Ga<sub>2</sub>Pt<sub>2</sub>Ti (space group Pmmn) / DFT (r2SCAN) / unscreened free-carrier plasma energy ħω_p: 3.67 eV / unscreened plasma energy (minimum over polarisation directions): 1.75 eV / position of the lowest plasmon resonance: 15.06 eV / total solar absorptance of an opaque surface: 45 % / fraction of daylight transmitted by a 10-nm-thick film: 20 % / width of the photon-energy range with hyperbolic dispersion: 0.00 eV
Ga<sub>4</sub>Au<sub>3</sub>NiLa<sub>2</sub> (space group P-4m2) / DFT (r2SCAN) / unscreened free-carrier plasma energy ħω_p: 4.22 eV / unscreened plasma energy (minimum over polarisation directions): 2.63 eV / position of the lowest plasmon resonance: 13.07 eV / localised surface plasmon Q factor (−ε<sub>1</sub>/ε<sub>2</sub>) for 633 nm light: 0.21 / total solar absorptance of an opaque surface: 38 % / fraction of daylight transmitted by a 10-nm-thick film: 29 %
CoMgLa<sub>2</sub> (space group P4/mmm) / DFT (r2SCAN) / unscreened free-carrier plasma energy ħω_p: 4.04 eV / unscreened plasma energy (minimum over polarisation directions): 3.20 eV / position of the lowest plasmon resonance: 11.09 eV / localised surface plasmon Q factor (−ε<sub>1</sub>/ε<sub>2</sub>) for 633 nm light: 0.08 / total solar absorptance of an opaque surface: 42 % / fraction of daylight transmitted by a 10-nm-thick film: 22 %
SnCaLiN (space group I4mm) / DFT (r2SCAN) / unscreened free-carrier plasma energy ħω_p: 4.94 eV / unscreened plasma energy (minimum over polarisation directions): 2.02 eV / position of the lowest plasmon resonance: 2.36 eV / photon-energy span of the clear window above the plasmon: 0.00 eV / localised surface plasmon Q factor (−ε<sub>1</sub>/ε<sub>2</sub>) for 633 nm light: 0.09 / total solar absorptance of an opaque surface: 46 %
ordered Hf<sub>0.5</sub>Ti<sub>0.5</sub>Si (space group Pmn2<sub>1</sub>) / DFT (r2SCAN) / unscreened free-carrier plasma energy ħω_p: 2.58 eV / position of the lowest plasmon resonance: 18.91 eV / total solar absorptance of an opaque surface: 45 % / fraction of daylight transmitted by a 10-nm-thick film: 27 % / width of the photon-energy range with hyperbolic dispersion: 0.00 eV / mean imaginary part of the interband dielectric function from 800 to 2500 nm: 40
Ca3Pd7B2 (space group R-3m) / DFT (r2SCAN) / unscreened free-carrier plasma energy ħω_p: 3.05 eV / unscreened plasma energy (minimum over polarisation directions): 2.46 eV / position of the lowest plasmon resonance: 9.31 eV / localised surface plasmon Q factor (−ε<sub>1</sub>/ε<sub>2</sub>) for 633 nm light: 0.22 / total solar absorptance of an opaque surface: 40 % / fraction of daylight transmitted by a 10-nm-thick film: 28 %